Crystal	Space group	Case	Method	Remark	Result
Cd2As3I	C2/c, no. 15	p-type transport	HSE06+SOC	-	thermopower S with 1e+18 carriers/cm³ at 300 K 497 μV/K; thermopower S with 1e+19 carriers/cm³ at 300 K 303 μV/K; thermopower S with 1e+20 carriers/cm³ at 300 K 142 μV/K; thermopower S with 1e+21 carriers/cm³ at 300 K 76 μV/K
CaPd3Ti4O12	Im-3, no. 204	conduction electrons	HSE06+SOC	-	thermopower S with 1e+18 carriers/cm³ at 300 K -657 μV/K; thermopower S with 1e+19 carriers/cm³ at 300 K -462 μV/K; thermopower S with 1e+20 carriers/cm³ at 300 K -282 μV/K; thermopower S with 1e+21 carriers/cm³ at 300 K -137 μV/K
Ca5Ge3	I4/mcm	electrons	r2SCAN+SOC	The undoped crystal's own electrons and holes change the coefficient by 10 μV/K or more up to 10²⁰ per cm³ at 300 K, up to 10²⁰ at 600 K and up to 10²⁰ at 900 K, and the second set's often at heavier doping and lower temperature too. Those values hang on the overlap, and on giving electrons and holes the same relaxation time. r2SCAN can close a real gap. HSE06 gives these bands no gap	thermopower S with 1e+18 carriers/cm³ at 300 K -7 μV/K; thermopower S with 1e+19 carriers/cm³ at 300 K -8 μV/K; thermopower S with 1e+20 carriers/cm³ at 300 K -21 μV/K; thermopower S with 1e+21 carriers/cm³ at 300 K -26 μV/K
Sr2CaSnSe4	P2/m, no. 10	p-type transport	HSE06+SOC	-	thermopower S with 1e+18 carriers/cm³ at 300 K 468 μV/K; thermopower S with 1e+19 carriers/cm³ at 300 K 277 μV/K; thermopower S with 1e+20 carriers/cm³ at 300 K 134 μV/K; thermopower S with 1e+21 carriers/cm³ at 300 K 66 μV/K
HgGa4As4S	R3m, no. 160	p-type transport	HSE06+SOC	-	thermopower S with 1e+18 carriers/cm³ at 300 K 350 μV/K; thermopower S with 1e+19 carriers/cm³ at 300 K 181 μV/K; thermopower S with 1e+20 carriers/cm³ at 300 K 80 μV/K; thermopower S with 1e+21 carriers/cm³ at 300 K 39 μV/K
MgIn2SnAs4	I-42m, no. 121	p-type transport	HSE06+SOC	-	thermopower S with 1e+18 carriers/cm³ at 300 K 463 μV/K; thermopower S with 1e+19 carriers/cm³ at 300 K 270 μV/K; thermopower S with 1e+20 carriers/cm³ at 300 K 111 μV/K; thermopower S with 1e+21 carriers/cm³ at 300 K 41 μV/K
Li2TiF6	P42/mnm	holes	r2SCAN+SOC	-	thermopower S with 1e+18 carriers/cm³ at 300 K 661 μV/K; thermopower S with 1e+19 carriers/cm³ at 300 K 462 μV/K; thermopower S with 1e+20 carriers/cm³ at 300 K 267 μV/K; thermopower S with 1e+21 carriers/cm³ at 300 K 99 μV/K
LiNbO3-type ZnGeO3	-	p-type transport	r2SCAN+SOC	-	thermopower S with 1e+18 carriers/cm³ at 300 K 723 μV/K; thermopower S with 1e+19 carriers/cm³ at 300 K 525 μV/K; thermopower S with 1e+20 carriers/cm³ at 300 K 328 μV/K; thermopower S with 1e+21 carriers/cm³ at 300 K 141 μV/K
TiS5	Cmcm	holes	r2SCAN+SOC	The undoped crystal's own electrons and holes change the coefficient by 10 μV/K or more up to 10¹⁹ per cm³ at 300 K, up to 10¹⁹ at 600 K and up to 10²⁰ at 900 K, and the second set's often at heavier doping and lower temperature too. Those values, of which some even have their sign reversed, hang on the gap, and on giving electrons and holes the same relaxation time. r2SCAN usually makes a gap too narrow. HSE06 gives these bands a gap of 0.06 eV	thermopower S with 1e+18 carriers/cm³ at 300 K 19 μV/K; thermopower S with 1e+19 carriers/cm³ at 300 K 115 μV/K; thermopower S with 1e+20 carriers/cm³ at 300 K 40 μV/K
γ-TeO2	-	conduction electrons	r2SCAN+SOC	-	thermopower S with 1e+18 carriers/cm³ at 300 K -521 μV/K; thermopower S with 1e+19 carriers/cm³ at 300 K -325 μV/K; thermopower S with 1e+20 carriers/cm³ at 300 K -149 μV/K; thermopower S with 1e+21 carriers/cm³ at 300 K -49 μV/K
Sb4Te3Se3	Cm, no. 8	conduction electrons	HSE06+SOC	-	thermopower S with 1e+18 carriers/cm³ at 300 K -139 μV/K; thermopower S with 1e+19 carriers/cm³ at 300 K -83 μV/K; thermopower S with 1e+20 carriers/cm³ at 300 K -48 μV/K
L12 Pt3Pb	Pm-3m	electrons	r2SCAN+SOC	The undoped crystal's own electrons and holes change the coefficient by 10 μV/K or more up to 10²¹ per cm³ at 300 K, up to 10²¹ at 600 K and up to 10²¹ at 900 K, and the second set's often at heavier doping and lower temperature too. Those values, of which some even have their sign reversed, hang on the overlap, and on giving electrons and holes the same relaxation time. HSE06 gives these bands no gap	thermopower S with 1e+18 carriers/cm³ at 300 K 28 μV/K; thermopower S with 1e+19 carriers/cm³ at 300 K 28 μV/K; thermopower S with 1e+20 carriers/cm³ at 300 K 27 μV/K; thermopower S with 1e+21 carriers/cm³ at 300 K -8 μV/K
BaCu2Se2	I4/mmm, no. 139	p-type transport	r2SCAN+SOC	The undoped crystal's own electrons and holes change the coefficient by 10 μV/K or more up to 10¹⁸ per cm³ at 600 K and up to 10¹⁹ at 900 K, and the second set's often at heavier doping and lower temperature too. Those values, of which some even have their sign reversed, hang on the gap, and on giving electrons and holes the same relaxation time. r2SCAN usually makes a gap too narrow. HSE06 gives these bands a gap of 1.16 eV	thermopower S with 1e+18 carriers/cm³ at 300 K 578 μV/K; thermopower S with 1e+19 carriers/cm³ at 300 K 384 μV/K; thermopower S with 1e+20 carriers/cm³ at 300 K 216 μV/K; thermopower S with 1e+21 carriers/cm³ at 300 K 108 μV/K
MgBe2Se3	Cc, no. 9	conduction electrons	r2SCAN+SOC	-	thermopower S with 1e+18 carriers/cm³ at 300 K -374 μV/K; thermopower S with 1e+19 carriers/cm³ at 300 K -186 μV/K; thermopower S with 1e+20 carriers/cm³ at 300 K -69 μV/K
beta′-MoO3	P2_1/c, no. 14	p-type transport	HSE06+SOC	-	thermopower S with 1e+18 carriers/cm³ at 300 K 718 μV/K; thermopower S with 1e+19 carriers/cm³ at 300 K 520 μV/K; thermopower S with 1e+20 carriers/cm³ at 300 K 321 μV/K; thermopower S with 1e+21 carriers/cm³ at 300 K 122 μV/K
Sr3In5	Cmcm, no. 63	p-type transport	HSE06+SOC	-	thermopower S with 1e+18 carriers/cm³ at 300 K 5 μV/K; thermopower S with 1e+19 carriers/cm³ at 300 K 5 μV/K; thermopower S with 1e+20 carriers/cm³ at 300 K 4 μV/K; thermopower S with 1e+21 carriers/cm³ at 300 K 2 μV/K